Calculated properties

| Crystal | Space group | Case | Functional | Remark | Result |
|---|---|---|---|---|---|
| GaAlP2 | I-42d | at 600 K | r²SCAN | - | 100 × F_cubic/F_harmonic at classical thermal displacements 22; Γ_4ph as a percentage of Γ_total for heat-carrying phonons 12; tunnelling contribution as a percentage of thermal conductivity 1 |
| PdAuTeO6 | C2/c | - | r²SCAN | - | Pd 4d electron count per atom (filled states) 7.9; centre of gravity of the occupied Pd 4d states with respect to the top of the valence band -4.37 eV; Au 5d electron count per atom (filled states) 9.1; centre of gravity of the occupied Au 5d states with respect to the top of the valence band -3.05 eV; Te 5s electron count per atom (filled states) 0.8; centre of gravity of the occupied Te 5s states with respect to the top of the valence band -10.53 eV |
| Zn7Ga5 | #12 | - | r²SCAN | - | theoretical band-gap energy 0.00 eV |
| ordered W0.75Mo0.25O3 | #107 | pressure: 3 GPa | GGA-PBEsol | - | atomic volume 13.7 Å^3/atom |
| RuSe4 | #12 | - | HSE | - | theoretical band-gap energy 0.00 eV |
| Co3Te8(01-12) surface | #148 | - | r²SCAN | - | work function 4.80 eV |
| barium zirconium borate | #148 | - | r²SCAN | - | hole Fröhlich mass 3.3 m_0; Fröhlich-model mass m* of conduction electrons 1.6 m_0 |
| AgInTe2 | P-4m2 | electrons | HSE06 with spin–orbit coupling | - | peak thermoelectric power factor per relaxation time at 300 K for a thermopower magnitude of 100 μV/K or more 0.95 ×10¹⁰ W/(m K² s); peak thermoelectric power factor per relaxation time at 600 K for a thermopower magnitude of 100 μV/K or more 9.3 ×10¹⁰ W/(m K² s) |
| K2TlNiF6 | #148 | - | r2SCAN+U | - | E_above_hull 83 meV/atom; calculated density 4.75 g/cm3; formation energy per atom including spin-orbit coupling -2.472 eV/atom |
| Na2In(CO3)(PO4) | P21/m | - | r²SCAN | - | second-order elastic constant C11 63.6 GPa; second-order elastic constant C12 29.0 GPa; second-order elastic constant C13 25.1 GPa; second-order elastic constant C22 160 GPa; second-order elastic constant C23 30.5 GPa; second-order elastic constant C33 81.8 GPa |
| LaPtAu11 | C2/m | - | r²SCAN | - | absorptive part of the interband relative permittivity at 3 eV 10; absorptive part of the interband relative permittivity at 5 eV 5.7 |
| Co2GeS4 | #227 | for T = 300 K | r²SCAN | metallic, and in good metals electrons carry most of the heat; the lattice part leaves out scattering by electrons, so may be too high | κ_ph 4.8 W/m·K; lattice thermal conductivity without isotope scattering 4.8 W/m·K; lattice thermal conductivity of a polycrystal with 100 nm grains 3.7 W/m·K; phononic thermal diffusivity 2.1 mm²/s; isochoric volumetric heat capacity 2.28 MJ/(m³ K); heat-capacity-weighted anharmonic linewidth (% of frequency) 1.7 |
| ordered Sr0.5Ca0.5CoN | #115 | - | r²SCAN | - | atomic volume 15.9 Å^3/atom |
| Sr2MnTe2F2 | P-4m2 | (201) surface, ending in Mn over Te, Sr, half a plane of F and Te, from the bulk band edges | r²SCAN | - | surface ionization potential (IP) 4.17 eV |
| Co4PdPt5 | #123 | - | r²SCAN | - | Co 3d contribution to N(E_F) in states per eV per Co atom 1.00; Pd 4d contribution to N(E_F) in states per eV per Pd atom 0.58; Pt 5d contribution to N(E_F) in states per eV per Pt atom 0.36 |
| Cd2SiS4 | I-42m | - | r2SCAN+rVV10 | - | atomic volume 24.2 Å^3/atom |
| ScCu4ZnGa2 | #166 | - | r²SCAN | - | electric field gradient V_zz at Sc -1.26 ×10²¹ V/m²; asymmetry parameter η of the Sc EFG tensor 0.00; size of the Sc NMR quadrupolar coupling C_Q 6.70 MHz; highest-frequency Sc NQR line 1.43 MHz; electric field gradient V_zz at Zn 0.14 ×10²¹ V/m²; asymmetry parameter η of the Zn EFG tensor 0.00 |
| Ag3Au2Sn | #70 | - | r²SCAN | - | real part of the dielectric function at 633 nm -15; imaginary part of the dielectric function at 633 nm 14 |
| Cs2TlMnBr6 | Fm-3m | - | r2SCAN+U+rVV10 | - | density of states at the Fermi energy 0.16 per eV per atom |
| Ir8Pd | I4/mmm | - | r²SCAN | - | DOS within ~0.2 eV of E_F 1.024 states/eV per atom |
| MgCu2SiSe4(1 0 0) surface | #121 | 11.3 Å thick film | HSE | - | surface electron affinity χ 4.50 eV |
| Mg3Ga2S6 | R3 | - | r²SCAN | signs depend on the cell's orientation | piezoelectric modulus e11 -0.08 C m⁻²; piezoelectric modulus e14 0.02 C m⁻²; piezoelectric modulus e15 -0.18 C m⁻²; piezoelectric modulus e22 0.00 C m⁻²; piezoelectric modulus e31 -0.17 C m⁻²; piezoelectric modulus e33 0.23 C m⁻² |
| AgCoRuF6 | #163 | - | r2SCAN+U | - | bulk modulus 56 GPa |
| CoSb2F12 | P-1 | - | HSE | - | highest Co on-site moment magnitude within atom-centered spheres 2.67 Bohr magnetons |
| Ba2AlGeP | P21/m | - | r2SCAN+rVV10 | - | bulk-to-shear modulus ratio 1.95; longitudinal speed of sound 3.63 km s⁻¹; shear wave velocity 2.00 km s⁻¹; v_m 2.23 km s⁻¹; Debye temp. 208 K; theoretical minimum κ_L 0.42 W/m·K |
| Ta4MnGe | P4/mcc | - | r²SCAN | - | size of the Mn NMR quadrupolar coupling C_Q 12.1 MHz; highest-frequency Mn NQR line 3.63 MHz; electric field gradient V_zz at Ge 11.3 ×10²¹ V/m²; asymmetry parameter η of the Ge EFG tensor 0.00; size of the Ge NMR quadrupolar coupling C_Q 53.6 MHz; highest-frequency Ge NQR line 8.93 MHz |
| Ni3Si | Pm-3m | - | HSE12s | - | lowest optical phonon frequency at Γ (imaginary shown as negative) 202.4 cm⁻¹ |
| half-Heusler ErPtBi | - | - | r²SCAN | - | atomic volume 24.8 Å^3/atom |
| BaSr4Ag | #11 | - | r²SCAN | - | nearest-neighbour Sr–Ag distance 3.25 Å; nearest-neighbour Ba–Sr distance 4.22 Å |
| AgCu2SbS4 | #121 | n-type conduction | r2SCAN with spin–orbit coupling | The undoped crystal's own electrons and holes change the coefficient by 10 μV/K or more up to 10¹⁸ per cm³ at 300 K, up to 10¹⁹ at 600 K and up to 10²⁰ at 900 K, and the second set's often at heavier doping and lower temperature too. Those values hang on the gap, and on giving electrons and holes the same relaxation time. r2SCAN usually makes a gap too narrow. HSE06 gives these bands a gap of 0.72 eV | thermoelectric power (TEP) at 600 K with doping of 1e+18 per cubic centimetre -48 uV/K; thermoelectric power (TEP) at 600 K with doping of 1e+19 per cubic centimetre -98 uV/K; thermoelectric power (TEP) at 600 K with doping of 1e+20 per cubic centimetre -130 uV/K; thermoelectric power (TEP) at 600 K with doping of 1e+21 per cubic centimetre -71 uV/K |
| ordered LaPd2In0.5Al0.5 | #164 | - | HSE | - | theoretical band-gap energy 0.00 eV |
| Y2Co3Ga5 | #72 | - | r²SCAN | - | resistivity × MFP, worst axis 53.6 ×10⁻¹⁶ Ω m²; degree of transport spin polarisation 7 % |